Compound; Symmetry; Theory; Volume of the conventional unit cell (Z = 2) [Å³]
Nb2TaSi6; C222; DFT (PBE); 264.5